With r2SCAN+rVV10 with HSE06 band edges, we obtain for a Ca monovacancy (V_Ca) in tetragonal SnCa3Te4 in P4/mmm (1a site (0, 0, 0), most favorable growth conditions for the defect) a formation energy in the 0 charge state with the Fermi level at the valence band maximum of 0.52 eV, a formation energy in the -1 charge state with the Fermi level at the valence band maximum of 0.53 eV and a formation energy in the -2 charge state with the Fermi level at the valence band maximum of 0.53 eV.

With HSE06, we obtain for monoclinic nickel metasilicate in C2/c a calculated VBM–CBM gap of 4.88 eV.

With r²SCAN, we obtain for orthorhombic Bi3Rh2Mg8 in Cmmm a density of states at the Fermi energy including spin-orbit interaction of 0.34 per eV per atom.

Calculations on orthorhombic PtZr in Cmcm with r²SCAN yield a rigidity modulus of 58.9 GPa, a Young's modulus of 159 GPa, a Poisson coefficient of 0.35, a mass density of 12.4 g/cc, a K of 175 GPa and a universal anisotropic index of 1.5.

With HSEsol, we obtain for rhombohedral SnMgBi2O6 in R3 (remark: without LO-TO splitting) a highest Γ-point phonon frequency of 683 cm-1.

Calculations on SnO2(100) grown on BaS3(001) with r2SCAN+rVV10 with HSE06 band edges yield a ΔE_v (SnO2 relative to BaS3) of -1.88 eV and a ΔE_c (SnO2 relative to BaS3) of -1.48 eV.

With r²SCAN, we obtain for orthorhombic Pt2NiTa in Pmmn a C44 of 94.9 GPa, a C55 of 84.3 GPa and a C66 of 69.3 GPa.

With SCAN0, we obtain for ReSTe in F-43m (+3% uniaxial strain along [110]) a calculated minimum direct band gap of 1.612 eV.

With r2SCAN+rVV10, we obtain for La8AsTe4S3 in R-3m a wavelength at the reflectance minimum of 600 nm and a reflectance at the dip minimum of 13 %.

Calculations on HgTaS2 in R-3m with r2SCAN+rVV10 yield a transport spin polarisation P_t (negative for minority spin) of 0.00 %, an rms group velocity of electrons at the Fermi energy of 5.70 10⁵ m/s, a minimum directional plasma frequency of 2.14 eV, a ρλ of 18.4 10⁻¹⁶ Ω m², a resistivity × electron MFP, best axis of 13.9 10⁻¹⁶ Ω m² and a (ρλ)_max (worst axis) of 52.1 10⁻¹⁶ Ω m².

With r²SCAN, we obtain for Zr5AlSb2 in I4/mcm (remark: metallic, and in good metals electrons carry most of the heat) a Pugh's ductility index (B/G) of 1.88, a longitudinal speed of sound of 5.36 km s⁻¹, a transverse elastic wave velocity v_t of 2.99 km s⁻¹, an average sound velocity of 3.33 km s⁻¹, a θ_D of 356 K and a κ_L,min of 0.81 W/m·K.

Calculations on non-crystalline AlScSiON (27.9 at.% Al, 10.2 at.% Sc, 6.2 at.% Si, 27.8 at.% O and 27.8 at.% N) with r2SCAN+rVV10 (remark: a learned potential made the glass) yield a harmonic heat capacity at 100 K of 0.207 kJ/(kg K), a harmonic heat capacity at 150 K of 0.369 kJ/(kg K), a harmonic heat capacity at 200 K of 0.514 kJ/(kg K), a harmonic heat capacity at 250 K of 0.632 kJ/(kg K), a harmonic heat capacity at 300 K of 0.726 kJ/(kg K) and a harmonic heat capacity at 400 K of 0.855 kJ/(kg K).

With r2SCAN+rVV10, we obtain for triclinic C12H17NO5S in P-1 a hole effective mass along a direction 21° from [101] of 8.2 mₑ and a hole effective mass along a direction 30° from [10−1] of 18 mₑ.

Calculations on CoP2 in P21/c with r²SCAN yield a minimum Co–P interatomic distance of 2.19 Å and a distance between nearest phosphorus atoms of 2.22 Å.

Calculations on orthorhombic FeMn2As2 in Ibam with r²SCAN yield an average volume per atom of 17.1 Å3/atom.

With r2SCAN+rVV10, we obtain for gratonite Pb9As4S15 an average Bader volume per Pb atom of 24.8 Å3, an average Bader volume per As atom of 20.9 Å3 and an average Bader volume per S atom of 27.0 Å3.